Calculated properties

compound; space group; method; remark; result
cubic perovskite barium zirconium oxide; -; DFT (r2SCAN); -; "cell volume V (5 atoms) 74.35 Å³; volume per atom 14.87 Å³"
CaPbTi2O6; P4mm; DFT (PBEsol); -; "unit cell volume 120.4 Å³; number of formula units Z 1"
MgSe2Sn; P6_3mc; r2SCAN+rVV10; -; volume of the unit cell (8 atoms) 225.2 Å³
Cs6F7O11SbTe5; P-1; r2SCAN+rVV10; -; volume of the unit cell (Z = 2) 1287 Å³
BaBOF3; P21/c; DFT (r2SCAN); -; conventional cell volume (24 atoms) 311.0 Å³
Ti5Ir6Al; Immm; DFT (r2SCAN); -; "conventional cell volume 351.1 Å³; number of atoms in the cell 24; volume per atom 14.63 Å³"
Co4FeMnNi8Pd2; Fmmm; MACE-MPA-0 (machine-learned potential); -; unit cell volume (64 atoms) 752.0 Å³
Fe3Li2Na3O15Ti2Zr2; P321; hybrid DFT (HSE06); -; "volume of the conventional unit cell 302.4 Å³; number of formula units Z 1"
GaGeKO4; I-4; DFT (r2SCAN); -; "unit-cell volume 225.5 Å³; number of atoms in the cell 14"
La2AsSe; I41/amd; PET-OMAD-S (machine-learned potential); -; "volume of the conventional unit cell 451.9 Å³; number of atoms in the cell 16"
BGa4P5; R3m; DFT (r2SCAN); -; cell volume V (hexagonal axes, Z = 3) 556.4 Å³
Co4WZr; F-43m; DFT (r2SCAN); -; "unit cell volume 315.6 Å³; number of atoms in the cell 24"
BrF6Li; R-3m; DFT-LDA; -; "unit cell volume (hexagonal axes) 331.8 Å³; number of formula units Z 3; volume per atom 13.83 Å³"
Li4Pd3; I4/mmm; DFT (r2SCAN); -; "volume of the conventional unit cell 187.7 Å³; number of formula units Z 2; volume per atom 13.41 Å³"
HfNiS2; R3m; r2SCAN+rVV10; -; "conventional cell volume (hexagonal axes, 12 atoms) 211.9 Å³; volume per atom 17.66 Å³"
CaF2-type platinum dialuminide; -; DFT (PBE); -; "cell volume V 210.9 Å³; number of formula units Z 4"
osarsite (AsOsS); P2_1/c; DFT (r2SCAN); -; cell volume V (Z = 4) 197.0 Å³
GeHLaRu; P4/nmm; DFT (r2SCAN); -; "volume of the unit cell 138.7 Å³; number of formula units Z 2; volume per atom 17.34 Å³"
Ca2HgNSb; P4/mmm; optB86b-vdW; -; unit cell volume (5 atoms) 108.3 Å³
CsKLi2Se4Ti; P2; DFT (PBEsol); -; volume of the conventional unit cell (Z = 1) 254.1 Å³
PtSe4Sn; P-3m1; PBE+D3(BJ); doubtful: it relaxed to a cell whose proportions differ from the given one's by over 8%; volume of the conventional unit cell (6 atoms) 135.2 Å³
AsCaCdH; P6_3mc; SevenNet-0 (machine-learned potential); -; "volume of the conventional unit cell 163.9 Å³; number of formula units Z 2"
Hg2Mg2S3Se; Pmm2; r2SCAN+SOC; -; "volume of the conventional unit cell 199.7 Å³; number of formula units Z 1"
Au8Zn; I4/mmm; DFT (r2SCAN); -; "unit cell volume 308.9 Å³; number of atoms in the cell 18"
K4Pu3SbS8; R-3m; r2SCAN+rVV10; -; unit cell volume (hexagonal axes, 48 atoms) 1272 Å³
AsF6Rb2; Fm-3m; DFT (r2SCAN); -; "unit cell volume (Z = 4) 636.1 Å³; volume per atom 17.67 Å³"
Sc2TiN3; P4/nmm; LAK; -; "conventional cell volume (Z = 2) 131.2 Å³; volume per atom 10.93 Å³"
ScTe2Tl; R-3m; BEEF-vdW; -; "conventional cell volume (hexagonal axes, 12 atoms) 398.3 Å³; volume per atom 33.19 Å³"
HfN5Nb2Zr2; Cm; PET-MAD-S 1.6 (machine-learned potential); -; volume of the conventional unit cell (Z = 2) 232.2 Å³
Ca2RuBiO6; Fm-3m; MACE-MPA-0 (machine-learned potential); -; unit cell volume (Z = 4) 588.7 Å³
Pt2Al; Pnma; DFT (PBEsol); -; "volume of the unit cell 173.2 Å³; number of atoms in the cell 12; volume per atom 14.43 Å³"
Nb2W; Cmme; DFT (r2SCAN); -; volume of the unit cell (12 atoms) 206.4 Å³